| Formula | Symmetry | Method | Intrinsic σ/τ at 600 K [×10¹⁸ per Ω m s] | Intrinsic σ/τ at 900 K [×10¹⁸ per Ω m s] |
|---|---|---|---|---|
| CaSnS2 | No. 11 | HSE06+SOC | 0.0014 | 0.033 |